| Compound | Space group | Functional | Result |
|---|---|---|---|
| In | I4/mmm, tetragonal | DFT-PBE | cell volume 54.98 Å³; number of atoms in the cell 2 |
| MgNi2Sb | Fm-3m, cubic | PET-OMat-S (machine-learned potential) | unit cell volume 235.1 Å³; number of formula units Z 4 |